r²SCAN run on CrTi2B6 in P6/mmm finished: unit-cell volume = 74.61 Å³, number of formula units Z = 1, volume per atom = 8.290 Å³
Hartree-Fock+SOC run on chalcopyrite GaCuTe2 finished: unit-cell volume (16 atoms) = 505.6 Å³
AM05 run on Sn3Ge4C in P3m1 finished: cell volume = 192.5 Å³, number of formula units Z = 1, volume per atom = 24.06 Å³
r²SCAN run on NaCl-type LiH finished: unit cell volume (8 atoms) = 64.36 Å³
r²SCAN+rVV10 run on Ta4Nb in R-3m finished: volume of the conventional unit cell (hexagonal axes, 15 atoms) = 268.2 Å³, volume per atom = 17.88 Å³
TM run on CdPb4Se5 in I4/m finished: unit cell volume (20 atoms) = 552.5 Å³
vdW-DF-C09 run on Nb2CSe2 in P-3m1 finished: unit-cell volume (5 atoms) = 86.06 Å³
PBE0 run on marcasite-type RuP2 in Pnnm finished: unit cell volume = 85.56 Å³, number of formula units Z = 2